[r²SCAN] Sr2BiPdO6 (space group P21/c, No. 14): formation energy relative to the convex hull = 27 meV atom⁻¹, cohesive energy = 4.50 eV atom⁻¹, D(E_F) = 0.18 per eV per atom, γ_bare = 4.2 mJ/(mol K²), ρ = 7.10 g cm⁻³, formation energy E_f calculated with spin–orbit coupling (SOC) = -1.752 eV atom⁻¹
[r2SCAN+rVV10] orthorhombic palladium disulfide (PdS2) (space group Pbca, No. 61): Cv (T = 50 K) = 15.0 J/(mol K), Cv (T = 100 K) = 33.9 J/(mol K), Cv (T = 200 K) = 56.7 J/(mol K), Cv (T = 298 K) = 65.4 J/(mol K), Cv (T = 600 K) = 72.3 J/(mol K), Cv (T = 1000 K) = 73.8 J/(mol K) [lab value: heat capacity 15.748 cal/(mol K) (298 K)]
[r²SCAN] ordered Hf0.5Ti0.5Si2 (space group Amm2, No. 38): formation energy relative to the convex hull = 11 meV atom⁻¹, cohesive energy = 5.50 eV atom⁻¹, D(E_F) = 0.19 per eV per atom, γ_bare = 1.32 mJ/(mol K²), ρ = 6.17 g cm⁻³, formation energy E_f calculated with spin–orbit coupling (SOC) = -0.547 eV atom⁻¹
[PBEsol+DMFT] HfTaNbRu3 (space group P4mm, No. 99): Sommerfeld coefficient = 14.700 mJ/(mol K²)
[PBEsol+DMFT] Ru3GaGe2 (space group P6/mmm, No. 191): Sommerfeld coefficient = 24.318 mJ/(mol K²)
[PBEsol+DMFT] 1T-palladium diselenide (PdSe2): Sommerfeld coefficient = 3.048 mJ/(mol K²)
[PBEsol+DMFT] Ti4CO5 (space group C2/m, No. 12), (100)-oriented surface, 6.1 Å thin film: Sommerfeld coefficient = 5.55 mJ/(mol K²)
[r2SCAN, harmonic, at constant volume] Zr6CO2 (space group P-31m, No. 162): C_v (r2SCAN, harmonic, T = 298 K) = 195.3 J/(mol K)
[ab initio molecular dynamics (r2SCAN, at a learned potential's melting point)] tetragonal Nb5Ge3: AIMD enthalpy change on melting = 359.2 kJ/mol, ΔV_fus/V_solid = 8.1 %, AIMD crystal volume at the calculated melting temperature = 17.95 A^3/atom, AIMD liquid density at the calculated melting point = 7.30 g cm⁻³, average atomic diffusion coefficient in the melt at the calculated melting point (AIMD) = 2.3 10⁻⁵ cm²/s, N(E_F) of the liquid at the calculated T_m (AIMD) = 0.78 per eV and atom
[r²SCAN] VMoZn4 (space group F-43m, No. 216): formation energy relative to the convex hull = 46 meV atom⁻¹, cohesive energy = 2.75 eV atom⁻¹, D(E_F) = 0.38 per eV per atom, γ_bare = 5.34 mJ/(mol K²), ρ = 8.14 g cm⁻³
[r2SCAN+rVV10] Cu2ZnGaTe4 (space group I-42m, No. 121): formation energy relative to the convex hull = 13 meV atom⁻¹, cohesive energy = 3.17 eV atom⁻¹, D(E_F) = 0.45 per eV per atom, γ_bare = 8.48 mJ/(mol K²), ρ = 6.05 g cm⁻³, formation energy E_f calculated with spin–orbit coupling (SOC) = -0.294 eV atom⁻¹
[r²SCAN] La2NiPt4Sn3 (space group P-4m2, No. 115): formation energy relative to the convex hull = 92 meV atom⁻¹, cohesive energy = 5.33 eV atom⁻¹, D(E_F) = 0.71 per eV per atom, γ_bare = 16.7 mJ/(mol K²), ρ = 11.33 g cm⁻³, formation energy E_f calculated with spin–orbit coupling (SOC) = -0.809 eV atom⁻¹
[r²SCAN] Sr2Cu3O5 (space group Cmmm, No. 65): vibrational contribution to the entropy at 50 K = 14 J/(mol K), vibrational contribution to the entropy at 100 K = 60 J/(mol K), vibrational contribution to the entropy at 200 K = 158 J/(mol K), vibrational contribution to the entropy at 298 K = 236 J/(mol K), vibrational contribution to the entropy at 600 K = 394 J/(mol K), vibrational contribution to the entropy at 1000 K = 518 J/(mol K)
[r²SCAN] NdMg5Ni (space group Cmcm): formation energy relative to the convex hull = 7 meV atom⁻¹, D(E_F) = 0.40 per eV per atom, γ_bare = 6.58 mJ/(mol K²), ρ = 3.52 g cm⁻³
[r²SCAN] La2Rh7P4 (space group Pmn21, No. 31): formation energy relative to the convex hull = 0.0 meV atom⁻¹, cohesive energy = 5.67 eV atom⁻¹, D(E_F) = 0.47 per eV per atom, γ_bare = 14.3 mJ/(mol K²), ρ = 8.87 g cm⁻³
[PBEsol+DMFT] Ni4In3Sn2Sb (space group P3m1): Sommerfeld coefficient = 10.23 mJ/(mol K²)